formula, space group, case, method, remark, result
V4GaGeC2, P-6m2, -, PET-OMat-S (machine-learned potential), without LO-TO splitting, highest Γ-point phonon frequency 671 cm^-1
Mg2Ag3Zn, Cmmm, -, r2SCAN, -, Fermi-level DOS projected onto Ag 4d orbitals (per eV per Ag atom) 0.026; Fermi-level DOS projected onto Zn 3d orbitals (per eV per Zn atom) 0.004
ordered CdTe0.5Se0.5, "I-42d, no. 122", "Se_{i} center, in the growth that favours it most", r2SCAN+rVV10 with HSE06 band edges, further charges may be stable, formation energy with the Fermi level at midgap 1.75 eV
NaLi3Ca3B21AsF, "P4/mmm, no. 123", -, r2SCAN+rVV10, -, compression modulus 118 GPa
β-WB, -, "+2.4% uniaxial strain along [010], other dimensions held", r2SCAN, without LO-TO splitting, highest Γ-point phonon frequency 673 cm^-1
Mg3Sn3Se2Te4, C2/m, +3% uniaxial strain along [001], PBEsol, -, volume 27.4 Å³/atom
Ta5RuPt4, P4/mmm, -, r2SCAN, -, hyperbolic spectral bandwidth Δ(ħω) 0.00 eV; average imaginary part of the interband relative permittivity (800–2500 nm) 43
Ag3SbSe4, "Pmn21, no. 31", Si_{Sb} center, r2SCAN+rVV10 with HSE06 band edges, -, (0/-1) level relative to the valence band maximum 0.05 eV; (0/-1) level's depth below the conduction band minimum 0.83 eV
C14H24Cl2N4O10, P-1, -, r2SCAN+rVV10, -, conduction-band effective mass 12.00 m₀
BaCa2GaO4F, "I4/mcm, no. 140", -, HSE06, -, calculated energy band gap 5.90 eV
LiSr3Cd, "Cmcm, no. 63", -, r2SCAN, -, E_f -0.13 eV/atom
KTiF4, "Pnma, no. 62", -, r2SCAN+U shifted to the HSE06 gap, -, long-wavelength limit of the optical refractive index n∞ 1.46; electronic contribution to the dielectric constant 2.14; index of refraction at 589 nm 1.47; long-wavelength Δn 0.049; double refraction for 589 nm light 0.050; Abbe number (νd) 63
V4P3, "C2/m, no. 12", -, r2SCAN, -, Fermi-level DOS projected onto V 3d orbitals (per eV per V atom) 0.82; Fermi-level DOS projected onto P 3p orbitals (per eV per P atom) 0.080
TiV2C2, "Immm, no. 71", -, r2SCAN, without LO-TO splitting, highest Γ-point phonon frequency 696 cm^-1
La3Mg2In, "Cmmm, no. 65", -, r2SCAN, "metallic, and in good metals electrons carry most of the heat", "κel at 300 K from the Wiedemann–Franz relation 5.9 W/m·K; Pugh ratio (K/G) 1.83; speed of longitudinal sound waves 3.60 km s⁻¹; sound velocity vT (shear mode) 2.02 km s⁻¹; average sound velocity 2.25 km s⁻¹; Debye temperature TD 213 K; κL,min 0.43 W/m·K"
Y2NiIrAl, Imm2, -, r2SCAN, -, Fermi-level DOS projected onto Y 4d orbitals (per eV per Y atom) 0.72; Fermi-level DOS projected onto Ni 3d orbitals (per eV per Ni atom) 0.50; Fermi-level DOS projected onto Ir 5d orbitals (per eV per Ir atom) 0.46; Fermi-level DOS projected onto Al 3p orbitals (per eV per Al atom) 0.79